crystal & symmetry & method & result \\
\hline
HfPdSb & Pnma, No. 62 & DFT-r2SCAN & Hf 5d PDOS at EF (states/eV/Hf atom) 0.68; Pd 4d PDOS at EF (states/eV/Pd atom) 0.13; Sb 5s PDOS at EF (states/eV/Sb atom) 0.007; Sb 5p PDOS at EF (states/eV/Sb atom) 0.080 \\
MgScZr2N4 & Imma, No. 74 & DFT-r2SCAN & Sc 3d PDOS at EF (states/eV/Sc atom) 0.27; Zr 4d PDOS at EF (states/eV/Zr atom) 0.33; N 2p PDOS at EF (states/eV/N atom) 0.061 \\
PdSnP & P21/c, No. 14 & DFT-r2SCAN & Pd 4d PDOS at EF (states/eV/Pd atom) 0.089; Sn 5s PDOS at EF (states/eV/Sn atom) 0.021; Sn 5p PDOS at EF (states/eV/Sn atom) 0.099; P 3p PDOS at EF (states/eV/P atom) 0.18 \\
Sc2CoPt & P4/mmm & DFT-r2SCAN & Sc 3d PDOS at EF (states/eV/Sc atom) 0.36; Co 3d PDOS at EF (states/eV/Co atom) 0.12; Pt 5d PDOS at EF (states/eV/Pt atom) 0.15 \\
Ti4Al2CN & P-3m1 & DFT-r2SCAN & Ti 3d PDOS at EF (states/eV/Ti atom) 0.87; Al 3p PDOS at EF (states/eV/Al atom) 0.14; C 2p PDOS at EF (states/eV/C atom) 0.031; N 2p PDOS at EF (states/eV/N atom) 0.028 \\
HfMnFeAl & F-43m, No. 216 & DFT-r2SCAN & Hf 5d PDOS at EF (states/eV/Hf atom) 0.28; Mn 3d PDOS at EF (states/eV/Mn atom) 0.20; Fe 3d PDOS at EF (states/eV/Fe atom) 0.39; Al 3p PDOS at EF (states/eV/Al atom) 0.17 \\
Mg3Pd2Cu & P4/mmm, No. 123 & DFT-r2SCAN & Pd 4d PDOS at EF (states/eV/Pd atom) 0.20; Cu 3d PDOS at EF (states/eV/Cu atom) 0.066 \\
Ag2CuO2 & Immm, No. 71 & r²SCAN+U & Ag 4d PDOS at EF (states/eV/Ag atom) 0.12; Cu 3d PDOS at EF (states/eV/Cu atom) 0.037; O 2p PDOS at EF (states/eV/O atom) 0.14 \\
Pd2Au8In & C2/m, No. 12 & DFT-r2SCAN & Pd 4d PDOS at EF (states/eV/Pd atom) 0.40; Au 5d PDOS at EF (states/eV/Au atom) 0.10; In 5s PDOS at EF (states/eV/In atom) 0.16; In 5p PDOS at EF (states/eV/In atom) 0.40 \\
Ba5Pt2Au2 & Cmce, No. 64 & DFT-r2SCAN & Ba 5d PDOS at EF (states/eV/Ba atom) 0.54; Pt 5d PDOS at EF (states/eV/Pt atom) 0.080; Au 5d PDOS at EF (states/eV/Au atom) 0.021 \\
Hf6Ru5Rh & Immm, No. 71 & DFT-r2SCAN & Hf 5d PDOS at EF (states/eV/Hf atom) 0.30; Ru 4d PDOS at EF (states/eV/Ru atom) 0.31; Rh 4d PDOS at EF (states/eV/Rh atom) 0.56 \\
TaZnGaAl & I-4m2, No. 119 & DFT-r2SCAN & Ta 5d PDOS at EF (states/eV/Ta atom) 0.80; Zn 3d PDOS at EF (states/eV/Zn atom) 0.018; Ga 4s PDOS at EF (states/eV/Ga atom) 0.009; Ga 4p PDOS at EF (states/eV/Ga atom) 0.22; Al 3p PDOS at EF (states/eV/Al atom) 0.048 \\
La2RhCuAs2O2 & P-4m2, No. 115 & DFT-r2SCAN & La 5d PDOS at EF (states/eV/La atom) 0.15; La 4f PDOS at EF (states/eV/La atom) 0.057; Rh 4d PDOS at EF (states/eV/Rh atom) 0.92; Cu 3d PDOS at EF (states/eV/Cu atom) 0.27; As 4s PDOS at EF (states/eV/As atom) 0.023; As 4p PDOS at EF (states/eV/As atom) 0.62 \\
Ba2Pt6GaSn & C2/m & DFT-r2SCAN & Ba 5d PDOS at EF (states/eV/Ba atom) 0.14; Pt 5d PDOS at EF (states/eV/Pt atom) 0.22; Ga 4s PDOS at EF (states/eV/Ga atom) 0.065; Ga 4p PDOS at EF (states/eV/Ga atom) 0.29; Sn 5s PDOS at EF (states/eV/Sn atom) 0.059; Sn 5p PDOS at EF (states/eV/Sn atom) 0.33 \\
PtAuIn4 & P4/mmm, No. 123 & DFT-r2SCAN & Pt 5d PDOS at EF (states/eV/Pt atom) 0.19; Au 5d PDOS at EF (states/eV/Au atom) 0.071; In 5s PDOS at EF (states/eV/In atom) 0.076; In 5p PDOS at EF (states/eV/In atom) 0.32 \\
MnRuIr6 & P-6m2, No. 187 & DFT-r2SCAN & Mn 3d PDOS at EF (states/eV/Mn atom) 0.46; Ru 4d PDOS at EF (states/eV/Ru atom) 1.03; Ir 5d PDOS at EF (states/eV/Ir atom) 0.80 \\
CrRu3Si2 & P4/mmm, No. 123 & DFT-r2SCAN & Cr 3d PDOS at EF (states/eV/Cr atom) 0.85; Ru 4d PDOS at EF (states/eV/Ru atom) 0.36; Si 3p PDOS at EF (states/eV/Si atom) 0.11 \\
Sr3AuSn3Bi2 & P-62m, No. 189 & r²SCAN+rVV10 & Sr 4d PDOS at EF (states/eV/Sr atom) 0.32; Au 5d PDOS at EF (states/eV/Au atom) 0.13; Sn 5s PDOS at EF (states/eV/Sn atom) 0.11; Sn 5p PDOS at EF (states/eV/Sn atom) 0.50; Bi 6s PDOS at EF (states/eV/Bi atom) 0.034; Bi 6p PDOS at EF (states/eV/Bi atom) 0.48 \\
ScPt5Al2 & I4/mmm, No. 139 & DFT-r2SCAN & Sc 3d PDOS at EF (states/eV/Sc atom) 0.18; Pt 5d PDOS at EF (states/eV/Pt atom) 0.12; Al 3p PDOS at EF (states/eV/Al atom) 0.14 \\
cubic pyrochlore Cd2Re2O7 & - & DFT-r2SCAN & Cd 4d PDOS at EF (states/eV/Cd atom) 0.005; Re 5d PDOS at EF (states/eV/Re atom) 0.72; O 2p PDOS at EF (states/eV/O atom) 0.13 \\
CsAuTl & P21/c, No. 14 & DFT-r2SCAN & Au 5d PDOS at EF (states/eV/Au atom) 0.051; Tl 6s PDOS at EF (states/eV/Tl atom) 0.041; Tl 6p PDOS at EF (states/eV/Tl atom) 1.09 \\
YIrIn4 & Cmcm, No. 63 & DFT-r2SCAN & Y 4d PDOS at EF (states/eV/Y atom) 0.44; Ir 5d PDOS at EF (states/eV/Ir atom) 0.38; In 5s PDOS at EF (states/eV/In atom) 0.042; In 5p PDOS at EF (states/eV/In atom) 0.24 \\
IrCu6Zn10 & P-31m, No. 162 & DFT-r2SCAN & Ir 5d PDOS at EF (states/eV/Ir atom) 0.87; Cu 3d PDOS at EF (states/eV/Cu atom) 0.092; Zn 3d PDOS at EF (states/eV/Zn atom) 0.008 \\
TaAu5 & C2/m, No. 12 & DFT-r2SCAN & Ta 5d PDOS at EF (states/eV/Ta atom) 1.25; Au 5d PDOS at EF (states/eV/Au atom) 0.10 \\